DFT results

| Crystal | Space group | Method | Result |
|---|---|---|---|
| tetragonal BiOF(001)/monoclinic Ga2Se3(010) interface | - | r2SCAN+rVV10 with HSE06 band edges | hole barrier from BiOF into Ga2Se3 -2.74 eV; electron barrier from Ga2Se3 into BiOF -0.589 eV |
| BaTe3 | P-42_1m | r2SCAN+rVV10 | principal EFG component V_zz at the Ba site -1.55 ×10²¹ V/m²; Ba-site field-gradient asymmetry parameter 0.00; magnitude of e²qQ/h at the Ba site 8.83 MHz; highest pure quadrupole resonance frequency of barium 4.41 MHz |